First-principles data

At the PBEsol level, Sr3InO [Pm-3m] shows a volume of the conventional unit cell of 136.2 Å³ and a number of formula units Z of 1.